Calculated properties

- Tl2CuMnFeS4 (P4222): r2SCAN+rVV10 cell volume 383.2 Å³, number of formula units Z 2
- Bi6 F8 O5 (P2$_1$/c): DFT (r2SCAN) cell volume 1125 Å³, number of atoms in the cell 76
- Ba2 Mn1 O4 (Pnma): DFT (r2SCAN) cell volume 464.2 Å³, number of atoms in the cell 28
- digallium pentatelluride (C2/m): PET-OMAD-S+D3(BJ) (machine-learned potential) cell volume 392.8 Å³, number of atoms in the cell 14
- zinc-blende ZnSe (F-43m): DFT (LDA) cell volume 174.6 Å³, number of atoms in the cell 8
- Mo1 Nb2 Ta1 (Fm$\bar{3}$m): hybrid DFT (HSE06) cell volume 274.2 Å³, number of formula units Z 4
- As4 Be1 Si2 Zn1 (I$\bar{4}$): hybrid DFT (HSE06) cell volume (Z = 2) 323.7 Å³
- In2 S1 Sn2 Te4 (P$\bar{3}$m1): rVV10 cell volume (Z = 1) 282.2 Å³
- WRh2 (Cmcm): DFT (r2SCAN) cell volume 171.1 Å³, number of atoms in the cell 12
- beta-LiPb (Pm-3m): revPBE cell volume 47.25 Å³, number of formula units Z 1, volume per atom 23.62 Å³
- Bi2Te3-type indium(III) telluride (R$\bar{3}$m): vdW-DF cell volume (hexagonal axes, 15 atoms) 525.6 Å³
- Pt7 Rh2 (P$\bar{3}$1m): HISS cell volume (Z = 1) 132.0 Å³
- Cl2 Mo1 P2 Ta1 (P$\bar{6}$m2): DFT (LDA) cell volume (Z = 1) 100.6 Å³
- Ag2 Ge1 Mg1 O4 (I$\bar{4}$): MACE-MPA-0 (machine-learned potential) cell volume 231.8 Å³, number of atoms in the cell 16
- B1 Ti2 (R$\bar{3}$m): SOGGA cell volume (hexagonal axes, 9 atoms) 123.7 Å³
- Ge1 Te4 Zr1 (Cmc2$_1$): r2SCAN-L cell volume (24 atoms) 754.6 Å³, volume per atom 31.44 Å³